Sb-121 Mossbauer data on Nb₂BSb [#194] was studied in DFT-r2SCAN, where its isomer shift at Sb nuclei (InSb standard) equals 0.92 mm/s, its Sb quadrupole interaction eQV_zz equals 6.80 mm/s, its main component V_zz of the EFG tensor at Sb equals -15.5 ×10²¹ V/m² and its Sb-site field-gradient asymmetry parameter equals 0.00.

Within DFT-r2SCAN, Ti₃VGe₂C₂ [#156] is found to have a mean imaginary part of the interband dielectric function from 800 to 2500 nm of 29.

Within r2SCAN+rVV10, anti-Ruddlesden-Popper Ca₄Sb₂O [#139] is found to have a K/G of 1.46, a longitudinal acoustic velocity of 5.18 km/s, a transverse speed of sound of 3.10 km/s, a Debye-averaged speed of sound of 3.43 km/s, a Debye temperature T_D of 348 K and a theoretical minimum κ_L of 0.74 W m-1 K-1.

Within DFT-HSE06, interstitial H in HgCd3Se4 [Pmn21] is found to have a (+/0) defect level above the top of the valence band of 1.14 eV and a (+/0) defect level below the bottom of the conduction band of 0.00 eV.

Within TM, Zr₄Ir₂Co [#166] is found to have a density of states within about 0.2 eV of the Fermi energy of 0.611 states/eV per atom, a spin polarisation in the vicinity of the Fermi level of 25.45 % and a maximum local spin moment of 1.226 Bohr magnetons.

Within r2SCAN+SOC, Zr₂ON₂ [#1] is found to have a valence-band spin splitting Δ_v of 3 meV and a CB spin splitting of 0.00 meV.

Within DFT-r2SCAN, the (001) surface plane of Ti₂Si [#140] is found to have an electron work function of 4.42 eV.

Within r2SCAN+rVV10, the (001) surface plane of ordered Sb₂Se₁.₅S₁.₅ [#26] (S-terminated, with Sb beneath, from the bulk band edges) is found to have an E_vac − E_CBM of 4.46 eV.